DFT results

Q: What does r2SCAN give for triclinic HfTi2N4 [P-1]?
A: The cell volume V is 160.6 Å³ and the number of formula units Z is 2.

Q: What does r²SCAN+rVV10 give for trigonal Rb3Sc3Te2Se4 [P-3m1]?
A: The unit cell volume is 351.2 Å³ and the number of atoms in the cell is 12.